Simulation summary

Q: What does HSE06+SOC give for the In0.3125Al0.6875N/In0.0625Ga0.9375N heterojunction grown on GaN(10−10)?
A: The calculated band gap of the first layer is 3.025 eV and the calculated band gap of the second layer is 2.991 eV.

Q: What does r2SCAN+rVV10 give for C20H24N2O14Rb2 in P-1?
A: The bulk modulus B0 is 20 GPa.

Task: estimate the DFT-r2SCAN result for a neutral Si vacancy (VSi) in Mn5SiB2 in I4/mcm (Si-rich).
Answer: defect formation energy without geometry optimisation 3.11 eV

Task: estimate the DFT-r2SCAN result for Pr2InGe2 in P4/mbm.
Answer: relative increase in electrical resistivity with temperature at 300 K 0.35 % per K, ρ(77 K) 10 micro-ohm cm, electrical resistivity ρ at 300 K of a 8 nm wire oriented along the most favourable of the three axes 47 micro-ohm cm, current-weighted electron mean free path at 300 K 4.6 nm, Drude lifetime τD at T = 300 K 8.0 fs and carrier thermal conductivity at 300 K according to the Wiedemann–Franz law 14 W m-1 K-1

Task: estimate the DFT-r2SCAN result for Ba3Al2SnSi (011) in Imm2 (outermost layer Ba, subsurface Si).
Answer: workfunction 2.16 eV

Q: What does r2SCAN+rVV10 give for Cs3ThU3Se8 in R-3m?
A: The electric field gradient Vzz at Cs is -11.3 ×10²¹ V/m², the electric field gradient asymmetry η at the cesium nucleus is 0.51, the size of the Cs NMR quadrupolar coupling CQ is 0.937 MHz, the highest NQR transition frequency for Cs is 0.195 MHz, the electric field gradient Vzz at Th is 11.3 ×10²¹ V/m² and the electric field gradient asymmetry η at the thorium nucleus is 0.00.

Task: estimate the DFT-r2SCAN result for Ca6Al3Si8N18 in P1.
Answer: magnetization 0.028 T

Task: estimate the DFT-HSE06 result for the (100) surface of HfTi2Al2 in P4/mbm (14.7 Å film) (remark: doubtful: it includes the strain energy of another functional's geometry).
Answer: surface formation energy 2.11 J/m²

Task: estimate the r2SCAN+rVV10 result for SbH2Cl6 in C2/c.
Answer: average Bader volume per Sb atom 15.9 Å³, average Bader volume per H atom 4.2 Å³ and average Bader volume per Cl atom 31.3 Å³

Task: estimate the r2SCAN+rVV10 shifted to the HSE06 gap result for CsSbCl4F2 in P4_2/m.
Answer: long-wavelength refractive index 1.58, high-frequency dielectric constant ε∞ 2.49, n(589 nm) 1.60, long-wavelength birefringence 0.054, birefringence (λ = 589 nm) 0.060 and Abbe value 34

Task: estimate the r2SCAN+rVV10 result for RbCeS2Cl in P21/m.
Answer: calculated Eg 1.34 eV

Task: estimate the DFT-r2SCAN result for La2RuAuIn in P2_1/m.
Answer: La 5d electron count per atom (filled states) 2.1, centre of gravity of the occupied La 5d states with respect to the Fermi energy -2.19 eV, La 4f electron count per atom (filled states) 0.2, centre of gravity of the occupied La 4f states with respect to the Fermi energy -1.61 eV, Ru 4d electron count per atom (filled states) 7.4 and centre of gravity of the occupied Ru 4d states with respect to the Fermi energy -1.91 eV

Q: What does DFT-r2SCAN give for Ruddlesden-Popper Ba2ZrO4 in I4/mmm (-4.5% biaxial strain in the (001) plane, other dimensions held)?
A: The mean NN distance is 2.207 Å, the minimum first-shell coordination distance d_min of Zr is 2.004 Å and the longest center-to-vertex distance in the Zr coordination polyhedron is 2.134 Å.

Q: What does SCAN give for VRu4Ge3 in I4/mmm?
A: The heat of formation is -0.34 eV per atom.

Q: What does PBE0 give for the Mg-N pair (MgHf–NO) in monoclinic hafnium dioxide?
A: The binding energy Eb (energy cost of separating the pair) for Mg_{Hf}^{×} + N_{O}^{••} -> (Mg_{Hf}–N_{O})^{••} is 3.38 eV, the binding energy Eb (energy cost of separating the pair) for Mg_{Hf}′′ + N_{O}^{••} -> (Mg_{Hf}–N_{O})^{×} is 1.82 eV and the binding energy Eb (energy cost of separating the pair) for Mg_{Hf}′′ + N_{O}′ -> (Mg_{Hf}–N_{O})′′′ is -0.75 eV.

Q: What does r2SCAN+rVV10 give for SbTe in P-3m1?
A: The density of states at the Fermi level with spin-orbit coupling is 0.04 per eV per atom.